DFT results

Formula, Space group, Theory, Result
orthorhombic La3ZnGa, "Cmcm, #63", r²SCAN, bare plasma frequency ω_pl 2.94 eV; rms Fermi velocity ⟨v_F²⟩^(1/2) 3.78 ×10⁵ m/s; ρ_0λ product 23.0 ×10⁻¹⁶ Ω m²; minimum plasma frequency 1.93 eV; largest principal plasma frequency 3.54 eV; ρλ along the most favorable axis 16.5 ×10⁻¹⁶ Ω m²
Ba2RhHfO6, Fm-3m, r²SCAN, bare plasma frequency ω_pl 1.77 eV; rms Fermi velocity ⟨v_F²⟩^(1/2) 2.00 ×10⁵ m/s; ρ_0λ product 33.0 ×10⁻¹⁶ Ω m²; current spin polarization -100 %
orthorhombic Ho3Cu4Sn4, "Immm, #71", r²SCAN, bare plasma frequency ω_pl 3.17 eV; rms Fermi velocity ⟨v_F²⟩^(1/2) 6.40 ×10⁵ m/s; ρ_0λ product 33.4 ×10⁻¹⁶ Ω m²; minimum plasma frequency 2.52 eV; largest principal plasma frequency 3.85 eV; ρλ along the most favorable axis 24.1 ×10⁻¹⁶ Ω m²
SrCa12Ag6, Im-3, r²SCAN, bare plasma frequency ω_pl 2.75 eV; rms Fermi velocity ⟨v_F²⟩^(1/2) 3.89 ×10⁵ m/s; ρ_0λ product 27.1 ×10⁻¹⁶ Ω m²
monoclinic Ca8Pt2Ga, "C2/m, #12", r²SCAN, bare plasma frequency ω_pl 2.41 eV; rms Fermi velocity ⟨v_F²⟩^(1/2) 3.36 ×10⁵ m/s; ρ_0λ product 30.5 ×10⁻¹⁶ Ω m²; minimum plasma frequency 2.25 eV; largest principal plasma frequency 2.64 eV; ρλ along the most favorable axis 26.3 ×10⁻¹⁶ Ω m²
monoclinic CuZn2In, "P21/m, #11", r²SCAN, bare plasma frequency ω_pl 7.61 eV; rms Fermi velocity ⟨v_F²⟩^(1/2) 11.3 ×10⁵ m/s; ρ_0λ product 10.1 ×10⁻¹⁶ Ω m²; minimum plasma frequency 6.74 eV; largest principal plasma frequency 8.71 eV; ρλ along the most favorable axis 8.34 ×10⁻¹⁶ Ω m²
hexagonal Sr6RhGa2, "P-62m, #189", r²SCAN, bare plasma frequency ω_pl 1.92 eV; rms Fermi velocity ⟨v_F²⟩^(1/2) 3.58 ×10⁵ m/s; ρ_0λ product 55.4 ×10⁻¹⁶ Ω m²; minimum plasma frequency 1.35 eV; largest principal plasma frequency 2.73 eV; ρλ along the most favorable axis 34.3 ×10⁻¹⁶ Ω m²
tetragonal CaPt2B2C, "I4/mmm, #139", r²SCAN, bare plasma frequency ω_pl 3.54 eV; rms Fermi velocity ⟨v_F²⟩^(1/2) 6.97 ×10⁵ m/s; ρ_0λ product 28.5 ×10⁻¹⁶ Ω m²; minimum plasma frequency 3.52 eV; largest principal plasma frequency 3.55 eV; ρλ along the most favorable axis 27.7 ×10⁻¹⁶ Ω m²
monoclinic CrPd8Pt2, "C2/m, #12", r²SCAN, bare plasma frequency ω_pl 4.41 eV; rms Fermi velocity ⟨v_F²⟩^(1/2) 2.79 ×10⁵ m/s; ρ_0λ product 8.88 ×10⁻¹⁶ Ω m²; minimum plasma frequency 4.29 eV; largest principal plasma frequency 4.59 eV; ρλ along the most favorable axis 8.38 ×10⁻¹⁶ Ω m²
FeRu3Al4, I4/mmm, r²SCAN, bare plasma frequency ω_pl 4.77 eV; rms Fermi velocity ⟨v_F²⟩^(1/2) 6.39 ×10⁵ m/s; ρ_0λ product 14.2 ×10⁻¹⁶ Ω m²; minimum plasma frequency 4.73 eV; largest principal plasma frequency 4.86 eV; ρλ along the most favorable axis 13.8 ×10⁻¹⁶ Ω m²
LaFeZn11, C2/m, r²SCAN, bare plasma frequency ω_pl 2.89 eV; rms Fermi velocity ⟨v_F²⟩^(1/2) 4.10 ×10⁵ m/s; ρ_0λ product 27.4 ×10⁻¹⁶ Ω m²; minimum plasma frequency 2.35 eV; largest principal plasma frequency 3.44 eV; ρλ along the most favorable axis 21.4 ×10⁻¹⁶ Ω m²
monoclinic NbBi2, "C2/m, #12", r2SCAN+rVV10, bare plasma frequency ω_pl 1.60 eV; rms Fermi velocity ⟨v_F²⟩^(1/2) 3.67 ×10⁵ m/s; ρ_0λ product 74.9 ×10⁻¹⁶ Ω m²; minimum plasma frequency 1.37 eV; largest principal plasma frequency 1.74 eV; ρλ along the most favorable axis 65.9 ×10⁻¹⁶ Ω m²